We ran GGA-PBE on Cs2NaRuO4 [P-1] and found that its magnetic moment is 1.00 μB per formula unit.
We ran HSE on RbTaF6 [Fm-3m] and found that its total magnetic moment per formula unit is 0.00 μB.
We ran r²SCAN on Rh5 Y1 [#191] and found that its magnetic moment is 0.00 μB per formula unit.
When Mo2Co3Si [P63/mmc] is calculated with r²SCAN (remark: the magnetic order is undecided), the magnetic moment per formula unit is 0.68 μB.
We ran r²SCAN on Cu1 Ga1 P4 Si2 [#82] and found that its magnetic moment is 0.00 μB per formula unit.
We ran GGA-PBEsol on Fe1 In5 Ni4 [#123] (remark: doubtful; another spin order may be lower) and found that its magnetic moment is 2.15 μB/formula unit.
When GaRuO4 [P21/c] is calculated with HSE, the magnetic moment per formula unit is 0.00 μB.
When Al5 Co2 Mn1 Ni1 Pt1 [#6] is calculated with TPSS (remark: another spin order may be lower), the total magnetic moment is 0.74 μB/formula unit.
We ran r²SCAN+rVV10 on Ni3 Pt1 Rh4 [#25] (remark: another spin order may be lower) and found that its magnetic moment is 5.24 μB per formula unit.
When Cu1 Fe1 Ni3 [#11] is calculated with r²SCAN, the total magnetic moment is 4.84 μB/formula unit.
When B1 Cl1 F6 Sn2 [#12] is calculated with r²SCAN+rVV10, the magnetic moment per formula unit is 0.00 μB.
We ran r²SCAN on wurtzite AlP [#186] and found that its net moment is 0.00 μB/formula unit.